With r²SCAN, we obtain for CeNb3O9 (Cmmm, No. 65) (remark: the magnetic order is undecided) a maximum on-site magnetic moment of 0.85 μ_B, a magnetisation μ0M of 0.00 T, a Fermi-level spin polarization magnitude of 6 % and an energy gain of the FM state over the most stable alternative spin configuration of -3 meV per magnetic atom.

Calculations on GdWO4Br (C2/m, No. 12) with r2SCAN+rVV10 (remark: the magnetic order is undecided) yield a maximum on-site magnetic moment of 6.87 μ_B, a magnetisation μ0M of 0.00 T and an energy gain of the FM state over the most stable alternative spin configuration of 0.0 meV per magnetic atom.

Calculations on Y3Mn3Ga2Si (P-62m, No. 189) with r²SCAN yield a maximum on-site magnetic moment of 3.89 μ_B, a magnetisation μ0M of 0.23 T, a Fermi-level spin polarization magnitude of 48 % and an energy gain of the FM state over the most stable alternative spin configuration of -136.1 meV per magnetic atom.

With r²SCAN, we obtain for Ni2RuBe2 (I4/mmm, No. 139) (remark: the magnetic order is undecided) a maximum on-site magnetic moment of 0.70 μ_B, a magnetisation μ0M of 0.38 T, a Fermi-level spin polarization magnitude of 37 % and an energy gain of the FM state over the most stable alternative spin configuration of 3 meV per magnetic atom.